Simulation summary

* LiAuGa2Se4 in I-4: r2SCAN electron DOS effective mass 0.14 m0, Nc at room temperature 1.3e+18 per cm³, energy difference between the first and second conduction bands 1.76 eV, mh* 1.2 m0, hole density-of-states effective mass 2.2 m0, NV (300 K) 8.1e+19 per cm³
* LiMnVF6 in P4_2nm: r2SCAN+U electron DOS effective mass 38 m0, Nc at room temperature 5.9e+21 per cm³, energy separation to the next conduction band of the same spin 1.22 eV, mh* 22 m0, hole density-of-states effective mass 15 m0, NV (300 K) 1.4e+21 per cm³
* CaAl2O4 in P21/m: r2SCAN electron DOS effective mass 3.1 m0, Nc at room temperature 1.4e+20 per cm³, energy difference between the first and second conduction bands 0.63 eV, mh* 1.3 m0, hole density-of-states effective mass 3.0 m0, NV (300 K) 1.3e+20 per cm³
* C14H10O4 in P2/c: r2SCAN+rVV10 electron DOS effective mass 1.4 m0, Nc at room temperature 4.3e+19 per cm³, energy difference between the first and second conduction bands 0.00 eV, mh* 2.4 m0, hole density-of-states effective mass 6.4 m0, NV (300 K) 4.1e+20 per cm³